Calculated properties

crystal; symmetry; case; functional; result
tetragonal Ga4Zn3PtSr2; P-4m2; -; r²SCAN; bandgap calculated with spin–orbit coupling (SOC) 0.00 eV
Cs2Au3Tl; Pmma; -; r²SCAN; bandgap calculated with spin–orbit coupling (SOC) 0.00 eV
cubic WNbTaTi; F-43m; -; r²SCAN; bandgap calculated with spin–orbit coupling (SOC) 0.00 eV
monoclinic VZrTe4; P2/m; -; r2SCAN+rVV10; bandgap calculated with spin–orbit coupling (SOC) 0.00 eV
orthorhombic MnHf3N; Cmcm; -; r²SCAN; bandgap calculated with spin–orbit coupling (SOC) 0.00 eV
monoclinic Ta24Y7LuN48; Cm; -; r2SCANh; "bandgap calculated with spin–orbit coupling (SOC) 1.38 eV; mass density 10.70 g cm⁻³; ΔE vs. competing phases 58 meV per atom"
orthorhombic PtRuNb14; Cmmm; -; r²SCAN; bandgap calculated with spin–orbit coupling (SOC) 0.00 eV
hexagonal In6ZnSb2; P-62m; -; r2SCAN+rVV10; bandgap calculated with spin–orbit coupling (SOC) 0.00 eV
triclinic Al27Sb26N; P1; -; HSE06; "bandgap calculated with spin–orbit coupling (SOC) 0.97 eV; mass density 4.25 g cm⁻³; ΔE vs. competing phases 54 meV per atom"
cubic PtNiSc2; Fm-3m; -; r²SCAN; bandgap calculated with spin–orbit coupling (SOC) 0.00 eV
cubic Ra2PtCmO6; Fm-3m; -; r²SCAN; bandgap calculated with spin–orbit coupling (SOC) 0.00 eV
Ba2CaPt4Ga3; P-4m2; -; r²SCAN; bandgap calculated with spin–orbit coupling (SOC) 0.00 eV
Zn16ReP7N24; Cm; -; r2SCANh; "bandgap calculated with spin–orbit coupling (SOC) 1.80 eV; mass density 5.82 g cm⁻³; ΔE vs. competing phases 26 meV per atom"
Y0.5Sc0.5VO4; I41/amd; random solid solution; HSE06; "bandgap calculated with spin–orbit coupling (SOC) 4.29 eV; computed bowing constant of the band gap 0.13 eV"
rhombohedral Bi3CaO6; R-3; -; r²SCAN; bandgap calculated with spin–orbit coupling (SOC) 0.00 eV
CdS0.114Se0.886; P63mc; random alloy; HSE06; "bandgap calculated with spin–orbit coupling (SOC) 1.53 eV; computed bowing constant of the band gap 0.18 eV"
monoclinic Ga11ScSi36C36N12; Cm; -; HSE06; bandgap calculated with spin–orbit coupling (SOC) 3.53 eV
MgSe0.244Te0.756; F-43m; random solid solution; HSE06; "bandgap calculated with spin–orbit coupling (SOC) 2.92 eV; computed bowing constant of the band gap 1.49 eV"